DFT results

Formula  Space group  Case  Method  Remark  Result
Re$_5$S$_2$Se$_4$Te$_4$  #156  -  DFT-LDA  -  density of states within about 0.4 eV of the Fermi level 0.686 states/eV per atom
ordered Sr$_{0.25}$Ca$_{1.75}$Ni  #1  biaxial ε$_∥$ = +1.5%, (100) plane  DFT (PBEsol)  -  density of states within about 0.4 eV of the Fermi level 0.825 states/eV per atom; energy relative to the unstrained cell 1.808 meV/atom; mean in-plane stress, positive in tension 0.659 GPa
SnCd$_4$SeTe$_4$  #69  -  DFT (PBEsol)  -  density of states within about 0.4 eV of the Fermi level 0.303 states/eV per atom
Hf2Nb2In  I4/mmm  -  WC  -  density of states within about 0.4 eV of the Fermi level 0.901 states/eV per atom
Ta$_{10}$NiPt  #12  -  DFT (PBEsol)  -  density of states within about 0.4 eV of the Fermi level 0.903 states/eV per atom; shear modulus (Hill average) 74.19 GPa; Young's modulus (Hill average) 200.2 GPa; highest zone-centre vibration of the computed cell 191.3 cm⁻¹; Poisson's ratio (Hill average) 0.349; longitudinal speed of sound in a polycrystal 4.344 km/s
Ta$_5$WN$_6$  #174  -  r²SCAN+SOC  -  density of states within about 0.4 eV of the Fermi level 0.259 states/eV per atom
Ta$_2$V$_2$CrRh  #2  -  mBEEF  -  density of states within about 0.4 eV of the Fermi level 0.753 states/eV per atom
LaYNi2Ge4  C2  As substituting for Ge (site 1 of 4), 1 in 16  DFT-LDA  -  density of states within about 0.4 eV of the Fermi level 0.428 states/eV per atom
TaVMn$_2$  #65  -  SG4  -  density of states within about 0.4 eV of the Fermi level 0.468 states/eV per atom
zircon-type USiO$_4$  -  -  EV93  doubtful  density of states within about 0.4 eV of the Fermi level 0.628 states/eV per atom; spin polarisation near the Fermi level 99.36 %
InB4N4P  R3m  As substituting for P, 25% As  r2SCAN meta-GGA  -  density of states within about 0.4 eV of the Fermi level 0.127 states/eV per atom
Pb2GeSi  I212121  -  vdW-DF-C09  -  density of states within about 0.4 eV of the Fermi level 0.219 states/eV per atom
HgCu$_2$SbSe$_2$S$_2$  #42  1/1 SL  DFT (PBEsol)  doubtful: the average over energy may be far from the value at the Fermi level itself, and can even change the other way  density of states within about 0.4 eV of the Fermi level 0.333 states/eV per atom
Y$_4$SiGeTe$_2$  #65  -  r2SCAN meta-GGA  -  density of states within about 0.4 eV of the Fermi level 0.259 states/eV per atom; energy relative to the P2/m order 110.5 meV/atom
TiPdNi$_4$  #216  neutral vacant Ti site ($\mathrm{Va_{Ti}}$), supercell of 24 atoms  DFT (PBEsol)  -  density of states within about 0.4 eV of the Fermi level 1.378 states/eV per atom
Co$_6$ZrSi$_4$  #187  neutral vacant Co site ($\mathrm{Va_{Co}}$) (12-fold site), supercell of 33 atoms  r2SCAN meta-GGA  -  density of states within about 0.4 eV of the Fermi level 0.593 states/eV per atom